InPb₂ (I4/mmm)
functional: HSE06
wavenumber of the lowest-lying optical phonon at the Brillouin zone centre (negative if imaginary): 31.89 1/cm

ordered Zr₂AgZn₀.₇₅Hg₀.₂₅ (Immm)
functional: MACE-MPA-0 (machine-learned potential)
wavenumber of the lowest-lying optical phonon at the Brillouin zone centre (negative if imaginary): 42.61 1/cm

CSiSn (P3̄m1), -1.5% strain applied along the [11̄00] axis
functional: r2SCAN
wavenumber of the lowest-lying optical phonon at the Brillouin zone centre (negative if imaginary): 76.86 1/cm

kesterite Cu₂Se₄SnZn (I4̄), -0.5% isotropic strain within the (100) plane
functional: PBEsol
wavenumber of the lowest-lying optical phonon at the Brillouin zone centre (negative if imaginary): 58.10 1/cm

ordered Hf₀.₅Zr₀.₅S₂ (P2/m), -2% strain applied along the [010] axis
functional: rVV10
wavenumber of the lowest-lying optical phonon at the Brillouin zone centre (negative if imaginary): 20.78 1/cm

Br₆CaCs₂Mn (P3̄m1)
functional: HSE06
wavenumber of the lowest-lying optical phonon at the Brillouin zone centre (negative if imaginary): 19.50 1/cm

Mg2Ga3AlO8 (R3m), -1.5% biaxial strain in the (0001) plane
functional: r2SCAN
wavenumber of the lowest-lying optical phonon at the Brillouin zone centre (negative if imaginary): 126.2 1/cm
average lattice thermal conductivity at room temperature: 21.26 W/(m K)
300 K lattice thermal conductivity (LTC) transverse to the c axis: 21.40 W/(m K)
lattice contribution to the c-axis thermal conductivity at room temperature: 21.00 W/(m K)
direction-averaged lattice contribution to the thermal conductivity at room temperature with every element isotopically pure: 21.47 W/(m K)

ScSnTe (P4/nmm), -1% isotropic strain within the (001) plane
functional: HSE06
wavenumber of the lowest-lying optical phonon at the Brillouin zone centre (negative if imaginary): -36.75 1/cm

Al7As6Sb (R3m)
functional: PBEsol
wavenumber of the lowest-lying optical phonon at the Brillouin zone centre (negative if imaginary): 35.75 1/cm

Co₂NbZn (Fm3̄m), -1.2% isotropic strain within the (001) plane
functional: HSE06
remark: doubtful
wavenumber of the lowest-lying optical phonon at the Brillouin zone centre (negative if imaginary): 185.1 1/cm

Sr4GeTeI2 (P2/m)
functional: PBEsol
wavenumber of the lowest-lying optical phonon at the Brillouin zone centre (negative if imaginary): 37.91 1/cm

C₄HfNbSi₂ (P3m1), -1.5% isotropic strain within the (0001) plane
functional: MACE-MPA-0 (machine-learned potential)
wavenumber of the lowest-lying optical phonon at the Brillouin zone centre (negative if imaginary): 33.32 1/cm

L1₂-ordered AgPd₃
functional: EAM (force field)
wavenumber of the lowest-lying optical phonon at the Brillouin zone centre (negative if imaginary): 126.7 1/cm

GeNi₅ (Cmmm)
functional: PBEsol
wavenumber of the lowest-lying optical phonon at the Brillouin zone centre (negative if imaginary): 165.5 1/cm

CdCu₂SSe₃Si (Cm), +1.6% strain applied along the [100] axis
functional: r2SCAN
wavenumber of the lowest-lying optical phonon at the Brillouin zone centre (negative if imaginary): 49.17 1/cm

LiRhF4 (Cmmm), -1.2% uniaxial strain along [010]
functional: r2SCAN
wavenumber of the lowest-lying optical phonon at the Brillouin zone centre (negative if imaginary): 56.38 1/cm

Zn5Cu4 (I4/mmm), on the lattice of Au5Cu4
functional: MACE-MPA-0 (machine-learned potential)
wavenumber of the lowest-lying optical phonon at the Brillouin zone centre (negative if imaginary): 28.42 1/cm

LaPPt (P6̄m2)
functional: HSE06
wavenumber of the lowest-lying optical phonon at the Brillouin zone centre (negative if imaginary): 67.27 1/cm

BeMg4Se5 (I-4), on the lattice of BeCd4Se5
functional: PBEsol
wavenumber of the lowest-lying optical phonon at the Brillouin zone centre (negative if imaginary): 87.86 1/cm
average ε∞: 5.087
long-wavelength refractive index n∞ averaged over polarisation directions: 2.255
linear birefringence (e-ray index minus o-ray index): 0.003

Al₂GaSiSr (I4mm)
functional: PBEsol
wavenumber of the lowest-lying optical phonon at the Brillouin zone centre (negative if imaginary): 105.5 1/cm

MgSe₄Tl₂ (R3̄m)
functional: rVV10
wavenumber of the lowest-lying optical phonon at the Brillouin zone centre (negative if imaginary): 19.40 1/cm

WC-type SZr (P6̄m2), (101̄0) biaxial strain, ε∥ = +2%, ε⊥ = 0
functional: LDA
wavenumber of the lowest-lying optical phonon at the Brillouin zone centre (negative if imaginary): 288.3 1/cm

polar orthorhombic O₂Zr, +1.2% shear, axes [001] and [010]
functional: PBEsol
wavenumber of the lowest-lying optical phonon at the Brillouin zone centre (negative if imaginary): 123.7 1/cm
average ε∞: 5.523
long-wavelength refractive index n∞ averaged over polarisation directions: 2.350
expt.: unstrained O2Zr (phase not stated): electronic permittivity 4.8 (from refractive index squared), refractive index 2.2 (mean index)

Hf2TiAl (P4/mmm)
functional: rev-vdW-DF2
wavenumber of the lowest-lying optical phonon at the Brillouin zone centre (negative if imaginary): 127.0 1/cm